F5 O2 Zr1 (space group No. 65)
functional: r2SCAN + SOC
spin contribution to the magnetization: 0.10 T

Fe4 Zn1 Zr1 (space group No. 216)
functional: r2SCAN + SOC
spin contribution to the magnetization: 1.17 T

Fe4 Ti1 W1 (space group No. 216)
functional: r2SCAN + SOC
spin contribution to the magnetization: 1.33 T

Ni2 Rh1 Sc1 (space group No. 123)
functional: r2SCAN + SOC
spin contribution to the magnetization: 0.25 T

Co5 Ni5 Y2 (space group No. 47)
functional: r2SCAN + SOC
spin contribution to the magnetization: 0.75 T

FeNi (space group Pmmn)
functional: r2SCAN + SOC
spin contribution to the magnetization: 1.82 T
measured: FeNi (fcc, Fm-3m): saturation magnetisation 1.6 T

Gd1 O8 P2 Tl1 (space group No. 119)
functional: r2SCAN + SOC
spin contribution to the magnetization: 0.56 T

ScMn2SiC (space group Cmcm)
functional: r2SCAN + SOC
spin contribution to the magnetization: 0.59 T

Au3 Fe1 Sc4 (space group No. 123)
functional: r2SCAN + SOC
spin contribution to the magnetization: 0.09 T

tokyoite (Ba2MnV2O8(OH))
functional: r2SCAN + SOC
spin contribution to the magnetization: 0.23 T

Co3 Ni4 V1 (space group No. 139)
functional: r2SCAN + SOC
spin contribution to the magnetization: 0.89 T

Ca2 F8 Na1 V1 (space group No. 65)
functional: r2SCAN + SOC
spin contribution to the magnetization: 0.13 T